At the r2SCAN, intrinsic part, bands filled at 300 K level, PdAu (I41/amd) shows a r2SCAN SHC of 493 ħ/e S/cm and a σSH (r2SCAN, spin ∥ spin current) of 11 ħ/e S/cm.